When Na₅MnZr₂F₁₅ (Cmcm) is calculated with r2SCAN+U, the K0 is 51 GPa.
We ran MACE-MPA-0 (machine-learned potential) on Ga₃B₄P₇ (I4̄m2) and found that its V/N is 14.9 Å³/atom.
We ran DFT (r2SCAN) on Sr₂Ni₄GeAs₃ (P4̄m2) and found that its Sr 4d projected DOS at the Fermi level (states/eV per Sr atom) is 0.35, its Ni 3d projected DOS at the Fermi level (states/eV per Ni atom) is 0.75, its Ge 4s projected DOS at the Fermi level (states/eV per Ge atom) is 0.092, its Ge 4p projected DOS at the Fermi level (states/eV per Ge atom) is 0.31, its As 4s projected DOS at the Fermi level (states/eV per As atom) is 0.040 and its As 4p projected DOS at the Fermi level (states/eV per As atom) is 0.43.
We ran DFT (PBEsol) on BaCa₃Ge₄O₁₂ (Pm) (-2.4% biaxial strain in the (100) plane) and found that its electron band mass is 0.40 m_e.
When Pd₅Pb(101̄0) surface (P6/mmm) is calculated with DFT (r2SCAN), the specific surface energy is 0.83 J/m².
When cubic ZrN(100) on tetragonal NbP(001) is calculated with r2SCAN+rVV10, the shortest interatomic distance across the interface is 2.17 Å.
When melt-quenched amorphous ZnO-In₂O₃-WO₃ (molar ratio 73.1:19.8:7.2) is calculated with r2SCAN+rVV10 (remark: a learned potential made the glass), the gravimetric density is 6.244 g cm⁻³, the Young's modulus E is 95.079 GPa, the mean coordination of the cations is 4.727, the mean bond distance is 2.044 Å and the energy of formation is -1.700 eV per atom.
We ran r2SCAN+U on BiMnO₃ (Cc) and found that its on-site magnetic moment m_Mn is 3.47 μB. Experiment gives BiMnO3 (monoclinic perovskite, C2) an ordered moment of 3.2 μB (for Mn, 20 K, neutron powder diffraction).